We ran DFT (PBEsol) on NbCu2Zn3 intermetallic (P4/mmm) and found that its V/N is 13.4 Å³ per atom.
We ran r²SCAN+rVV10 on HgInAs2 (mercury indium arsenide) (P-4m2) and found that its net magnetization is 0.00 Bohr magnetons per atom.
When La2Pt3Zn4In (P-4m2) is calculated with r2SCAN meta-GGA, the N_5d(EF) of La in states/(eV·La atom) is 0.92, the N_4f(EF) of La in states/(eV·La atom) is 0.12, the N_5d(EF) of Pt in states/(eV·Pt atom) is 0.23, the N_3d(EF) of Zn in states/(eV·Zn atom) is 0.010, the N_5s(EF) of In in states/(eV·In atom) is 0.10 and the N_5p(EF) of In in states/(eV·In atom) is 0.67.
When Y2ScTe4 (yttrium scandium telluride) (C2/m) is calculated with r²SCAN+rVV10, the d ln μ/d ln V of the magnetic moment μ is 6.20 and the hydrostatic bulk modulus is 43.0 GPa.
We ran r²SCAN+rVV10 on (NH4)2CdNi(SCN)6 (P2_1/c) and found that its μ_Ni is 1.69 μB.
We ran DD-RSH-CAM on the H_i defect in Sr3Al2P4 (strontium aluminum phosphide) (C2/c) and found that its ε(+1/-1) − Ev is 1.51 eV and its Ec − ε(+1/-1) is 0.66 eV.
We ran r2SCAN meta-GGA on ZrTa2Al intermetallic (P4mm) and found that its N_4d(EF) of Zr in states/(eV·Zr atom) is 0.72, its N_5d(EF) of Ta in states/(eV·Ta atom) is 0.71 and its N_3p(EF) of Al in states/(eV·Al atom) is 0.39.
When HfTa2B2 (hafnium tantalum boride) (P4/mbm) is calculated with r2SCAN meta-GGA, the V/N is 13.1 Å³ per atom.
We ran r2SCAN meta-GGA on Ti8InBi2 (C2/m) and found that its B0 is 99 GPa.
We ran r²SCAN shifted to the HSE06 gap with spin–orbit coupling on C5H6BiCl4N (Cc) and found that its direct-transition absorption onset at α = 1 × 10⁴ cm⁻¹ is 3.77 eV, its calculated absorption threshold measured from the band-gap energy is 0.00 eV, its direct-transition absorption onset at α = 10 × 10⁴ cm⁻¹ is 4.01 eV, its absorption coefficient at 589 nm from direct transitions is 0.00 per μm and its limiting efficiency of a 0.5-micrometre-thick solar cell based on the direct absorption spectrum is 0.3 %.
We ran r2SCAN meta-GGA on 24R-SiC (at 600 K) and found that its lattice contribution to the thermal conductivity is 140 W m⁻¹ K⁻¹, its kL (no isotope scattering) is 150 W m⁻¹ K⁻¹, its lattice thermal conductivity at a grain size of 100 nm is 61 W m⁻¹ K⁻¹, its lattice component of thermal diffusivity is 42 mm²/s, its constant-volume volumetric heat capacity ρc_v is 3.33 MJ/(m³ K) and its Cv-weighted anharmonic phonon linewidth as % of frequency is 0.38.
We ran PET-OMat-S (machine-learned potential) on Mo3GaC2 (molybdenum gallium carbide) (P6_3/mmc) and found that its C44 is 126.8 GPa, its ν_VRH is 0.285, its vL (polycrystal) is 6.279 km s⁻¹, its S-wave velocity of the polycrystalline material is 3.445 km s⁻¹ and its θD^el is 493.4 K.
When thortveitite-type In2Ge2O7 is calculated with HSEsol, the heat of formation is -1.77 eV per atom.
When Co5Ge7 (I4mm) is calculated with r2SCAN meta-GGA, the heat of formation is -0.05 eV per atom.
When I41/amd ScPO4(110) on C2/c Ta2O5(100) is calculated with r²SCAN+rVV10 with HSE06 band edges, the valence band step from Ta2O5 to ScPO4 is -0.309 eV and the conduction band step from Ta2O5 to ScPO4 is 1.71 eV.
When a neutral Se vacancy in Mg2Cd2S3Se (R3m) (32-atom cell) is calculated with r2SCAN meta-GGA, the calculated widest band gap in the vicinity of the Fermi level is 1.607 eV and the calculated ε(lowest unoccupied) − ε(highest occupied) is 1.607 eV.